{"compound": "V4GaSnC2", "space_group": "P-6m2", "method": "a learned potential, quasi-harmonic to first order, at constant pressure, without any electrons' part, on a structure that the potential relaxed and DFT didn't", "C_p at 300 K (MLIP) [J/(mol K)]": 160.8}